DFT results

## tetragonal CoRh2Zn [P4/mmm]
DFT-r2SCAN results
interband part of Im ε(ω) at a photon energy of 0.5 eV: 31
interband part of Im ε(ω) at a photon energy of 0.75 eV: 30
interband part of Im ε(ω) at a photon energy of 1 eV: 33
interband part of Im ε(ω) at a photon energy of 1.25 eV: 45
interband part of Im ε(ω) at a photon energy of 1.5 eV: 45
interband part of Im ε(ω) at a photon energy of 2 eV: 26

## orthorhombic LaRh2Y2 [Cmcm]
DFT-r2SCAN results
interband part of Im ε(ω) at a photon energy of 0.5 eV: 46
interband part of Im ε(ω) at a photon energy of 0.75 eV: 35
interband part of Im ε(ω) at a photon energy of 1 eV: 26
interband part of Im ε(ω) at a photon energy of 1.25 eV: 22
interband part of Im ε(ω) at a photon energy of 1.5 eV: 22
interband part of Im ε(ω) at a photon energy of 2 eV: 19